Simulation summary

CaFeAl4 (Pmma)
functional: r²SCAN
work of adhesion to MgO(001) (r2SCAN): 0.33 J/m2

Zn₂CoSn (P6₃/mmc, #194)
functional: PBEsol
remark: without LO-TO splitting
ω_max(Γ): 266 cm⁻¹

La₂AgAuO₄ (P-1, #2), +2% uniaxial strain along [010], other dimensions held
functional: PBEsol+D3(BJ)
CBM effective mass: 0.66 m_e

MgSnP₂O₇ (P-1, #2)
functional: r²SCAN
E above hull: 67 meV per atom
cohesive energy: 5.23 eV atom⁻¹
crystal density: 3.79 g/cm³
DFT+SOC formation energy: -2.347 eV atom⁻¹